First-principles data

HfO4Sn [Cmmm] by G0W0 from r2SCAN → G0W0 onset of fast impact ionisation for electrons 11.0 eV, onset energy of fast impact ionization for holes (G0W0) 16.1 eV, G0W0 electron lifetime at 15 eV above the CBM 2.01 fs, calculated G0W0 band gap used for the impact ionization rates 4.69 eV